With r²SCAN+rVV10, we obtain for a-Al$_{22.6}$Zr$_{14.5}$O$_{62.9}$ (remark: a learned potential made the glass) a glass-limit thermal conductivity at 300 K from Cahill's formula of 1.2 W m-1 K-1, a glass-limit thermal conductivity from Cahill's formula for T ≫ Θ$_{D}$ of 1.5 W m-1 K-1, a compressional wave velocity of 6.73 km s⁻¹ and a transverse sound velocity v$_{t}$ of 3.61 km s⁻¹.
With r²SCAN+rVV10, we obtain for a-Zr$_{27.6}$La$_{6.9}$O$_{65.5}$ (remark: a learned potential made the glass) a glass-limit thermal conductivity at 300 K from Cahill's formula of 0.97 W m-1 K-1, a glass-limit thermal conductivity from Cahill's formula for T ≫ Θ$_{D}$ of 1.1 W m-1 K-1, a compressional wave velocity of 5.45 km s⁻¹ and a transverse sound velocity v$_{t}$ of 2.83 km s⁻¹.